When MnP-type NiSi (Pnma) is calculated with PBE, the volume of the unit cell (Z = 4) is 97.77 Å³ and the volume per atom is 12.22 Å³. When tetragonal Zn3TeN4 (I-42m) is calculated with r²SCAN, the volume of the unit cell (Z = 2) is 200.8 Å³. When B2 TiAl (Pm-3m) is calculated with PBEsol+U, the volume of the unit cell is 31.44 Å³ and the number of atoms in the cell is 2. When Sr2Ag2PSb (Amm2) is calculated with PET-OMAD-S (machine-learned potential), the volume of the unit cell is 301.4 Å³, the number of formula units Z is 2 and the volume per atom is 25.12 Å³. When tetragonal Zr2Pt (I4/mcm) is calculated with r²SCAN, the volume of the unit cell is 243.6 Å³ and the number of atoms in the cell is 12. We ran r²SCAN on ScGaO3 (Pm-3m) and found that its volume of the unit cell is 52.66 Å³ and its number of formula units Z is 1. We ran LDA on tetragonal Sn2PbSi (P-4m2) and found that its volume of the unit cell (4 atoms) is 123.7 Å³ and its volume per atom is 30.91 Å³. When orthorhombic NdNiGa2 (Cmmm) is calculated with r²SCAN+rVV10, the volume of the unit cell is 298.4 Å³, the number of atoms in the cell is 16 and the volume per atom is 18.65 Å³. We ran r²SCAN+rVV10 on monoclinic Zn2TeS (Cm) and found that its volume of the unit cell is 374.6 Å³ and its number of formula units Z is 4. When wurtzite LiCl is calculated with PET-OMat-S (machine-learned potential), the volume of the unit cell (4 atoms) is 83.54 Å³ and the volume per atom is 20.89 Å³. When monoclinic MnVO4 (Cm) is calculated with r²SCAN+U, the volume of the unit cell is 252.5 Å³ and the number of atoms in the cell is 24. We ran r²SCAN on V3WRh8 (C2/m) and found that its volume of the unit cell is 330.8 Å³ and its number of atoms in the cell is 24. When tetragonal GaP (P4_2/mnm) is calculated with r²SCAN+D3(BJ)-ATM, the volume of the unit cell (8 atoms) is 169.1 Å³. When cubic LiScRhH6 (F-43m) is calculated with r²SCAN, the volume of the unit cell (36 atoms) is 285.1 Å³. When orthorhombic CaGa2O4 (Cmcm) is calculated with LDA, the volume of the unit cell is 284.8 Å³ and the number of atoms in the cell is 28. We ran PET-OMat-S (machine-learned potential) on 24R-SiC and found that its volume of the unit cell (hexagonal axes) is 503.2 Å³, its number of formula units Z is 24 and its volume per atom is 10.48 Å³. We ran r²SCAN on Cd3Zn3SeTe5 (P3m1) and found that its volume of the unit cell (12 atoms) is 370.2 Å³. We ran r²SCAN on hexagonal YPdHg (P-62m) and found that its volume of the unit cell is 193.3 Å³ and its number of formula units Z is 3. We ran r²SCAN on Cu2CdGeS4 (Cmc21) and found that its volume of the unit cell is 634.6 Å³ and its number of formula units Z is 4. When Mg2Ge2PSb3 (C2) is calculated with PET-MAD-S 1.6 (machine-learned potential), the volume of the unit cell is 460.3 Å³ and the number of formula units Z is 2. We ran r²SCAN+D4 on BOF (P21/c) and found that its volume of the unit cell (Z = 4) is 112.6 Å³. When tetragonal RuAl (P4/mmm) is calculated with r²SCAN, the volume of the unit cell is 26.51 Å³ and the number of formula units Z is 1. When tetragonal Pb2TeS (P4/mmm) is calculated with PBEsol, the volume of the unit cell is 119.7 Å³ and the number of formula units Z is 1. We ran PET-OMAD-S (machine-learned potential) on tetragonal Y3Ru2Ag (P4/mmm) and found that its volume of the unit cell is 121.9 Å³, its number of atoms in the cell is 6 and its volume per atom is 20.32 Å³. When Fe7Ni (P-6m2) is calculated with MACE-MPA-0 (machine-learned potential), the volume of the unit cell (8 atoms) is 88.63 Å³. When Na2Fe5O9 (P-3m1) is calculated with r²SCAN, the volume of the unit cell (Z = 1) is 204.5 Å³. We ran PBEsol on rhombohedral Hf6CSb (R-3) and found that its volume of the unit cell (hexagonal axes) is 469.0 Å³ and its number of atoms in the cell is 24. When monoclinic YScN2 (C2/m) is calculated with r²SCAN, the volume of the unit cell is 314.4 Å³, the number of atoms in the cell is 24 and the volume per atom is 13.10 Å³. We ran PET-OMat-S (machine-learned potential) on orthorhombic BaSi2 and found that its volume of the unit cell is 713.8 Å³ and its number of formula units Z is 8. We ran PBE on rhombohedral Li2TaNbO6 (R3) and found that its volume of the unit cell (hexagonal axes) is 325.5 Å³ and its number of atoms in the cell is 30. We ran r²SCAN on monoclinic TaNb2AsO10 (Pm) and found that its volume of the unit cell (14 atoms) is 214.1 Å³. When tetragonal Ba3Sr2Sc4NbO13 (P4/mmm) is calculated with r²SCAN, the volume of the unit cell is 335.6 Å³ and the number of atoms in the cell is 23.